First-principles data

Task: estimate the PBEsol+D3(BJ) result for Sr2SeI2 (space group R-3m) (remark: without LO-TO splitting).
Answer: top zone-centre optical mode 172 cm-1